r2SCAN+rVV10 predicts that Ce(HPO<sub>3</sub>)<sub>2</sub> in P-3m1 has a ΔE<sub>hull</sub> of 120 meV/atom, an energy of cohesion of 5.29 eV/atom and a density of 3.36 g/cc.
DFT (LDA) gives the (11-20) surface of CuH in P63mc (7.1 Å film) an E<sub>vac</sub> − E<sub>VBM</sub> of 4.8 eV.
DFT-r2SCAN gives YInS<sub>3</sub> in Pnma a V/N of 21 A^3/atom.
DFT-r2SCAN gives Fe<sub>2</sub>Ni<sub>3</sub>Rh in Cmmm (remark: metallic, and in good metals electrons carry most of the heat) a B/G of 2.30, a longitudinal speed of sound of 5.92 km s⁻¹, a transverse elastic wave velocity v<sub>t</sub> of 3.11 km s⁻¹, a Debye velocity of 3.47 km s⁻¹, a Debye characteristic temperature of 456 K and a κ<sub>L</sub>,min of 1.3 W/m-K.
r2SCAN with spin–orbit coupling gives Rb<sub>2</sub>SiF<sub>6</sub> in Fm-3m a Δ<sub>SO</sub> of 0.033 eV, a spin-splitting energy ΔE (VB) of 0.00 meV, a linear spin-splitting coefficient for holes of 0.00 eV Å, a spin-orbit-induced spin splitting in the conduction band of 0.00 meV and a coefficient α of the linear-in-k spin splitting in the conduction band of 0.00 eV Å.
DFT-r2SCAN gives Ca4InGe4 in C2/c a partial DOS of Ca 3d states at E<sub>F</sub> per eV and Ca atom of 0.19, a partial DOS of In 5s states at E<sub>F</sub> per eV and In atom of 0.044, a partial DOS of In 5p states at E<sub>F</sub> per eV and In atom of 0.29, a partial DOS of Ge 4s states at E<sub>F</sub> per eV and Ge atom of 0.019 and a partial DOS of Ge 4p states at E<sub>F</sub> per eV and Ge atom of 0.21.
DFT-r2SCAN predicts that RhTi<sub>3</sub>Se<sub>6</sub> in R-3 has a V<sub>zz</sub>(Rh) of 1.09 ×10²¹ V/m², a rhodium electric field gradient (EFG) asymmetry parameter of 0.00, a V<sub>zz</sub>(Se) of 12.4 ×10²¹ V/m² and a selenium electric field gradient (EFG) asymmetry parameter of 0.16.
DFT-r2SCAN gives Ca<sub>3</sub>La<sub>2</sub>Ir<sub>3</sub>O<sub>14</sub> in C2/m a partial DOS of Ca 3d states at E<sub>F</sub> per eV and Ca atom of 0.007, a partial DOS of La 5d states at E<sub>F</sub> per eV and La atom of 0.002, a partial DOS of La 4f states at E<sub>F</sub> per eV and La atom of 0.001, a partial DOS of Ir 5d states at E<sub>F</sub> per eV and Ir atom of 0.28 and a partial DOS of O 2p states at E<sub>F</sub> per eV and O atom of 0.049.